Simulation summary

We ran DFT (r2SCAN) on MoPt2Cu in P4/mmm and found that its volume of the conventional unit cell is 57.12 Å³ and its number of formula units Z is 1.

We ran r²SCAN+rVV10 on Ho6CoBi2 in P-62m and found that its volume of the conventional unit cell (Z = 1) is 240.3 Å³ and its volume per atom is 26.70 Å³.

We ran vdW-DF on Cu2ZnSiO4 in C2/m and found that its volume of the conventional unit cell is 178.5 Å³, its number of formula units Z is 2 and its volume per atom is 11.16 Å³.

When Nb2Pt3Co3 in P-4m2 is calculated with MACE-MPA-0 (machine-learned potential), the volume of the conventional unit cell (8 atoms) is 113.7 Å³.